First-principles data

[PET-OMAD, anharmonic (SCPH) (on a structure that the potential relaxed and DFT didn't)] strontium bromide in Fm3̄m, No. 225, temperature: 300: static frequency of the softest supercell mode at 300 K from SCPH with an MLIP = 26 cm⁻¹, static frequency of the softest cell-doubling mode at 300 K (SCPH, machine-learned potential) = 32 cm⁻¹, static-limit frequency of the softest q = 0 optical phonon (if polar) at 300 K from SCPH with a machine-learned force field = 94 cm⁻¹, anharmonicity measure σ^A at 300 K (SCPH, MLIP) = 0.38, vibrational free energy at 300 K from SCPH with a machine-learned potential = -68.6 meV atom⁻¹, dynamical stabilization temperature (SCPH, machine-learned potential) = 0.0 K